Computed values

Crystal	Symmetry	Theory	Conventional cell volume (hexagonal axes, 39 atoms) [Å³]
BaCo2(AsO4)2	R-3	r2SCAN+U	512.1